GW (G0W0 from PBE) predicts that GeSi (space group Pmma) has a calculated bandgap energy of 0.84 eV. In the lab, Si0.5Ge0.5 (alloy, amorphous) shows an optical gap of 1.43 eV (film, hydrogenated a-Si,Ge:H, about 50 at.% Ge, magnetron sputtered, Tauc plot).
r2SCAN meta-GGA gives BiHLa4O9S3 (space group Pc) a V/N of 16.5 Å3/atom.
GGA-PBEsol gives CuAl3 (space group P4/mmm) a resistivity ρ at 300 K of 4.0 micro-ohm cm.
r2SCAN meta-GGA gives D019 GaTi3 a mass per unit volume of 5.48 g/cm^3, an energy relative to competing phases of -7 meV per atom, a cohesive energy of 4.57 eV/atom and a total DOS at the Fermi energy of 0.60 per eV per atom.